Simulation summary

Q: What does r²SCAN give for Sc2CoNiAl4 (space group Amm2, no. 38)?
A: The unscreened Drude plasma frequency ħω_p is 3.91 eV, the lowest unscreened intraband plasma energy over electric-field directions is 3.24 eV, the lowest volume plasmon energy Ep is 15.88 eV, the localized surface plasmon resonance quality factor −ε1/ε2 at 633 nm is 0.04, the percentage of solar radiation absorbed by an opaque slab is 43 % and the luminous transmittance T_lum for a 10 nm thin film is 24 %.

Task: estimate the r²SCAN result for Ti2Nb8Mo (space group C2/m, no. 12).
Answer: unscreened Drude plasma frequency ħω_p 4.62 eV, lowest unscreened intraband plasma energy over electric-field directions 4.45 eV, lowest volume plasmon energy Ep 10.55 eV, localized surface plasmon resonance quality factor −ε1/ε2 at 633 nm 0.22, percentage of solar radiation absorbed by an opaque slab 31 % and luminous transmittance T_lum for a 10 nm thin film 22 %

Q: What does r²SCAN give for Ba3Cu2Ag4 (space group C2/m)?
A: The unscreened Drude plasma frequency ħω_p is 3.84 eV, the lowest unscreened intraband plasma energy over electric-field directions is 3.15 eV, the lowest volume plasmon energy Ep is 7.66 eV, the localized surface plasmon resonance quality factor −ε1/ε2 at 633 nm is 0.55, the percentage of solar radiation absorbed by an opaque slab is 44 % and the luminous transmittance T_lum for a 10 nm thin film is 40 %.

Task: estimate the r²SCAN result for La2Mg6Zn3 (space group P-62m, no. 189).
Answer: unscreened Drude plasma frequency ħω_p 3.53 eV, lowest unscreened intraband plasma energy over electric-field directions 2.83 eV, lowest volume plasmon energy Ep 11.23 eV, localized surface plasmon resonance quality factor −ε1/ε2 at 633 nm 0.67, percentage of solar radiation absorbed by an opaque slab 31 % and luminous transmittance T_lum for a 10 nm thin film 30 %

Q: What does r²SCAN give for MgNiIr4Ga2 (space group P4/mmm, no. 123)?
A: The unscreened Drude plasma frequency ħω_p is 4.73 eV, the lowest unscreened intraband plasma energy over electric-field directions is 4.41 eV, the lowest volume plasmon energy Ep is 20.37 eV, the percentage of solar radiation absorbed by an opaque slab is 44 %, the luminous transmittance T_lum for a 10 nm thin film is 20 % and the bandwidth of hyperbolic dispersion is 0.00 eV.

Task: estimate the r²SCAN result for ZrTiSi4 (space group Amm2, no. 38).
Answer: unscreened Drude plasma frequency ħω_p 2.85 eV, lowest unscreened intraband plasma energy over electric-field directions 2.00 eV, lowest volume plasmon energy Ep 18.65 eV, percentage of solar radiation absorbed by an opaque slab 46 %, luminous transmittance T_lum for a 10 nm thin film 18 % and bandwidth of hyperbolic dispersion 0.00 eV

Q: What does r²SCAN give for Mg2Zn (space group P-62m)?
A: The unscreened Drude plasma frequency ħω_p is 5.85 eV, the lowest unscreened intraband plasma energy over electric-field directions is 5.59 eV, the lowest volume plasmon energy Ep is 11.46 eV, the localized surface plasmon resonance quality factor −ε1/ε2 at 633 nm is 1.7, the percentage of solar radiation absorbed by an opaque slab is 17 % and the luminous transmittance T_lum for a 10 nm thin film is 15 %.

Q: What does r²SCAN give for CaLaCu2 (space group Fm-3m, no. 225)?
A: The unscreened Drude plasma frequency ħω_p is 4.38 eV, the lowest volume plasmon energy Ep is 9.98 eV, the percentage of solar radiation absorbed by an opaque slab is 41 %, the luminous transmittance T_lum for a 10 nm thin film is 35 % and the avg. Im ε_inter for λ from 800 to 2500 nm is 30.